DFT results

- K2MnBr5 [I4mm]: r2SCAN+rVV10 total magnetic moment per atom 0.5 Bohr magnetons per atom
- ScZrFe4 [F-43m]: DFT (r2SCAN) total magnetic moment per atom 1.2 Bohr magnetons per atom